{"formula": "LaMnN2 (lanthanum manganese nitride)", "sg": "Pmmn", "xc": "DFT-r2SCAN", "average frequency weighted by the La partial VDOS [1/cm]": 135, "average frequency weighted by the Mn partial VDOS [1/cm]": 238, "average frequency weighted by the N partial VDOS [1/cm]": 410}